DFT results

TbCrO4 [No. 141] was studied in r²SCAN, where its unit cell volume (Z = 4) equals 318.2 Å³.
Within r2SCAN+rVV10, InAl4As5 [No. 44] is found to have a conventional cell volume of 473.4 Å³, a number of formula units Z of 2 and a volume per atom of 23.67 Å³.
Hg5CrNi2O8 [No. 123] was studied in SevenNet-0 (machine-learned potential), where its volume of the conventional unit cell (16 atoms) equals 219.7 Å³.
Ti2CN [No. 194] was studied in BEEF-vdW, where its unit cell volume equals 81.31 Å³ and its number of atoms in the cell equals 8.
Within PET-OMat-S+D3(BJ) (machine-learned potential), NaAlP2Se3S3 [P1] is found to have a unit cell volume of 221.4 Å³ and a number of formula units Z of 1.
Ti2AlC MAX phase was studied in GGA-PBEsol, where its cell volume V equals 109.0 Å³, its number of formula units Z equals 2 and its volume per atom equals 13.62 Å³.
BaGd2Te4 [No. 62] was studied in PBE+U, where its volume of the conventional unit cell equals 1033 Å³ and its number of formula units Z equals 4.
InGaCl6 [No. 5] was studied in PET-MAD-S 1.6+D3(BJ) (machine-learned potential), where its volume of the unit cell equals 393.6 Å³ and its number of formula units Z equals 2.
body-centered cubic Mg was studied in GGA-PBEsol (remark: doubtful), where its conventional cell volume (2 atoms) equals 44.75 Å³.
Within r²SCAN, Sr8Zr2Ta19Fe19Co2Sb21S8 [No. 156] is found to have a cell volume of 1533 Å³ and a number of atoms in the cell of 79.
Within r2SCAN+SOC, La2CdCu [No. 123] is found to have a volume of the unit cell (Z = 1) of 108.3 Å³ and a volume per atom of 27.08 Å³.
MgEuAg [No. 62] was studied in PBE+U, where its unit-cell volume equals 328.8 Å³ and its number of formula units Z equals 4.
GdRuIrGe2 [No. 119] was studied in r²SCAN, where its unit cell volume (Z = 2) equals 177.4 Å³.
Within r²SCAN, Re5Si3 [No. 140] is found to have a unit cell volume (32 atoms) of 432.3 Å³.
CoCO3 [No. 167] was studied in r2SCANh, where its cell volume V (hexagonal axes) equals 277.2 Å³ and its number of formula units Z equals 6.
Within r²SCAN, Li2LaSiN3 [No. 12] is found to have a unit cell volume of 361.2 Å³ and a number of formula units Z of 4.
ZrAuGa [No. 62] was studied in GGA-PBEsol, where its cell volume equals 211.4 Å³ and its number of atoms in the cell equals 12.
Within GGA-PBE, CoCuIn [P3m1] is found to have a unit cell volume (3 atoms) of 46.46 Å³.
Re5CN2 [No. 187] was studied in r²SCAN, where its unit cell volume equals 88.88 Å³, its number of formula units Z equals 1 and its volume per atom equals 11.11 Å³.
Within SevenNet-l3i5 (machine-learned potential), BaSrAlNbO6 [I4/mmm] is found to have a conventional cell volume of 517.8 Å³ and a number of atoms in the cell of 40.
Within r2SCAN+rVV10, LuPS4 [No. 14] is found to have a unit cell volume of 549.6 Å³, a number of formula units Z of 4 and a volume per atom of 22.90 Å³.
Within r²SCAN, Sr2HfTe4 [No. 55] is found to have a unit-cell volume of 494.4 Å³ and a number of atoms in the cell of 14.
Na2AlInSi4O12 [C2] was studied in PET-MAD-S 1.6 (machine-learned potential), where its cell volume (40 atoms) equals 432.6 Å³.
Within r2SCAN+U+rVV10, HfTaMoO6 [No. 163] is found to have a unit-cell volume of 213.8 Å³, a number of formula units Z of 2 and a volume per atom of 11.88 Å³.